Task: estimate the HSE06 result for GaAl₃P₂NAs (Pm, #6).
Answer: cell volume 144.6 Å³, number of atoms in the cell 8 and volume per atom 18.07 Å³

Task: estimate the r2SCAN result for La3Ru2B2N3 (I4/mmm).
Answer: volume of the unit cell (20 atoms) 298.4 Å³

Task: estimate the PET-OMAD-S+D3(BJ) (machine-learned potential) result for Cd₂ZnI₆ (P-3m1, #164).
Answer: conventional cell volume (9 atoms) 280.0 Å³

Q: What does r²SCAN+rVV10 give for FeBSe₃ (C2/m, #12)?
A: The volume of the conventional unit cell is 366.0 Å³, the number of formula units Z is 4 and the volume per atom is 18.30 Å³.

Q: What does PBEsol give for In₂Ga₂AlP₅ (Imm2, #44)?
A: The unit cell volume is 442.7 Å³ and the number of atoms in the cell is 20.

Task: estimate the SevenNet-0 (machine-learned potential) result for ZrFe₆P₄ (P-6m2, #187).
Answer: unit cell volume 125.9 Å³ and number of formula units Z 1

Task: estimate the HSE06 result for BaEu₄Cd (P4/mmm, #123) (remark: doubtful: it relaxed to a cell whose proportions differ from the given one's by over 8%).
Answer: unit cell volume (Z = 1) 284.1 Å³ and volume per atom 47.35 Å³

Task: estimate the r2SCAN result for V₂F₅ (C2/c, #15).
Answer: unit cell volume (28 atoms) 347.5 Å³